First-principles data

Crystal	Space group	Method	Remark	Result
GeSi4C5	I-4m2, tetragonal	PBEsol	-	conventional cell volume 212.7 Å³; number of formula units Z 2
α-GeTe	-	PBEsol	-	conventional cell volume (hexagonal axes) 157.1 Å³; number of atoms in the cell 6
AcMgIO6	P312, trigonal	r2SCAN	-	unit-cell volume (Z = 1) 127.6 Å³
ordered InSb0.5As0.5	P-4m2, tetragonal	PET-OMat-S (machine-learned potential)	-	cell volume (4 atoms) 132.1 Å³; volume per atom 33.03 Å³
RbAuF6	R-3	r2SCAN+rVV10	-	cell volume V (hexagonal axes) 361.2 Å³; number of formula units Z 3
CaTiO3	Imma, orthorhombic	PBEsol	-	unit cell volume 221.4 Å³; number of atoms in the cell 20
KBa4B3P6	Im-3m, cubic	r2SCAN	-	unit cell volume (Z = 2) 856.5 Å³
C10H20MoN2O2	P-1, triclinic	r2SCAN+rVV10	-	unit cell volume (Z = 2) 569.8 Å³
SrCaTi2N4	P4mm	HSE06	-	unit-cell volume (8 atoms) 111.0 Å³
CoNi2Ga	P4/mmm, tetragonal	PBEsol	-	volume of the conventional unit cell 44.03 Å³; number of atoms in the cell 4
MgCu4In	F-43m, cubic	SG4	-	volume of the conventional unit cell (24 atoms) 338.3 Å³
Hg2Pb3SnS6	P3m1, trigonal	PBEsol	-	conventional cell volume 281.2 Å³; number of formula units Z 1
Hf2Zr3C5	R-3m	PET-OMat-S (machine-learned potential)	-	volume of the conventional unit cell (hexagonal axes, 30 atoms) 385.2 Å³
Sc4LiZnGa2	P4/mmm	r2SCAN	-	unit-cell volume (8 atoms) 150.9 Å³
MoGaGe	Pnma	r2SCAN	-	cell volume (12 atoms) 192.1 Å³
alpha-GeS	-	rev-vdW-DF2	-	cell volume V (8 atoms) 166.9 Å³
Ba8RhAu3	C222, orthorhombic	r2SCAN	-	conventional cell volume 1154 Å³; number of formula units Z 2
RaCO3	P6_3mc, hexagonal	HSE06	-	volume of the conventional unit cell (Z = 2) 166.2 Å³
Pt5PdCu4	P4/mmm	r2SCAN	-	volume of the unit cell 137.9 Å³; number of atoms in the cell 10
GaP	I4mm, tetragonal	PBEsol	-	conventional cell volume 70.64 Å³; number of atoms in the cell 4; volume per atom 17.66 Å³
TiTaGe	P-62m, hexagonal	r2SCAN	-	unit cell volume (Z = 3) 146.3 Å³
BaHg2	Imma	BEEF-vdW	doubtful	volume of the unit cell (Z = 4) 415.9 Å³; volume per atom 34.66 Å³
WMo3S8	Pmm2	PET-OMAD-S+D3(BJ) (machine-learned potential)	-	cell volume (12 atoms) 196.1 Å³
alpha-Co2P2O7	-	r2SCAN+U	-	volume of the conventional unit cell 487.1 Å³; number of formula units Z 4; volume per atom 11.07 Å³
SrNbNO2	P4mm	revPBE0	-	conventional cell volume (5 atoms) 72.22 Å³
BaPb2F6	P-3m1, trigonal	r2SCAN+rVV10	-	volume of the conventional unit cell 160.9 Å³; number of formula units Z 1
YZrS2	R-3m	r2SCAN	-	unit cell volume (hexagonal axes) 232.3 Å³; number of atoms in the cell 12
VGe2Sb	R3m, rhombohedral	PET-OMat-S (machine-learned potential)	-	unit cell volume (hexagonal axes, 12 atoms) 241.4 Å³
AlTi2N3	P-3m1, trigonal	r2SCAN	-	volume of the conventional unit cell (Z = 2) 120.0 Å³; volume per atom 10.00 Å³
Ag3Sn	Pm-3m, cubic	PET-OMAD-S (machine-learned potential)	-	unit-cell volume 72.67 Å³; number of atoms in the cell 4
Sr3Al2As4	C2/c, monoclinic	r2SCAN	-	unit cell volume (Z = 4) 970.6 Å³; volume per atom 26.96 Å³
SrLaIn2	P21/m	r2SCAN	-	unit cell volume 277.8 Å³; number of atoms in the cell 8; volume per atom 34.72 Å³